Calculated properties

Crystal	Space group	Functional	Remark	Result
ZnAs	Pbca	SCAN	-	unit cell volume 306.9 Å³; number of formula units Z 8
rhombohedral BFO	R3c, rhombohedral	r2SCAN+rVV10	-	cell volume (hexagonal axes, 30 atoms) 367.6 Å³
Be₃PbO₄	P6̄2c, hexagonal	PBEsol	-	cell volume (16 atoms) 164.4 Å³
BaLaScRuSiO3	P4/nmm	PBEsol	-	volume of the unit cell (16 atoms) 259.8 Å³; volume per atom 16.24 Å³
SbCl₃·H₂O	P2₁/m, monoclinic	r2SCAN+D4	-	unit cell volume 279.2 Å³; number of atoms in the cell 14; volume per atom 19.94 Å³
BaFrF₃	R3c, rhombohedral	N12	-	cell volume (hexagonal axes, Z = 6) 751.5 Å³; volume per atom 25.05 Å³
Mg₃SrO₄	Pm3̄m, cubic	LDA	-	cell volume V (8 atoms) 91.89 Å³; volume per atom 11.49 Å³
body-centered cubic strontium	-	PET-MAD-S 1.6 (machine-learned potential)	-	cell volume V (2 atoms) 111.5 Å³
Bi₃Sn₂Ag	P2₁/m, monoclinic	r2SCAN+rVV10	-	unit-cell volume 727.2 Å³; number of formula units Z 4
NbMo2Al	P4/mmm	r2SCAN+SOC	-	conventional cell volume (4 atoms) 63.82 Å³
MoSi2-type Ni₂Ta	-	EAM (force field)	doubtful: it relaxed to a cell whose proportions differ from the given one's by over 8%	cell volume V 76.39 Å³; number of atoms in the cell 6; volume per atom 12.73 Å³
Rh₅Lu₄Ba	P4/mmm, tetragonal	PBE	-	volume of the unit cell 203.3 Å³; number of formula units Z 1; volume per atom 20.33 Å³
AuInSn	Pmn21	HSE06	-	cell volume (Z = 2) 146.1 Å³; volume per atom 24.35 Å³
CrNa₃H₆	C2/m, monoclinic	HSE06	-	unit cell volume 226.1 Å³; number of atoms in the cell 20; volume per atom 11.30 Å³
Sr2CaMoO6	P21/c	HSE06	-	unit cell volume 274.8 Å³; number of formula units Z 2
otavite (cadmium carbonate)	-	r2SCAN	-	volume of the unit cell (hexagonal axes, 30 atoms) 345.0 Å³
rock-salt LuS	Fm-3m	LDA	-	unit-cell volume (Z = 4) 146.4 Å³
AlY₂Si	Amm2, orthorhombic	MACE-MPA-0 (machine-learned potential)	-	cell volume 186.9 Å³; number of atoms in the cell 8; volume per atom 23.37 Å³
Al₃Co	P4/mmm, tetragonal	HISS	-	volume of the unit cell 55.11 Å³; number of atoms in the cell 4
Ni₃FeP₂	Ibam, orthorhombic	r2SCAN	-	unit-cell volume 267.1 Å³; number of atoms in the cell 24
Bi₆PdRh	C2/m, monoclinic	r2SCAN+rVV10	-	unit-cell volume 924.5 Å³; number of atoms in the cell 32
Hf₂CsSb₂N	P4/mmm, tetragonal	r2SCAN	-	cell volume V (Z = 1) 169.5 Å³; volume per atom 28.25 Å³
C₁₆H₄F₆As₂S₂	P1̄, triclinic	rVV10	-	cell volume V 376.6 Å³; number of atoms in the cell 30; volume per atom 12.55 Å³
AlAgSc₂	Cmcm, orthorhombic	HSE06	-	volume of the conventional unit cell 318.5 Å³; number of formula units Z 4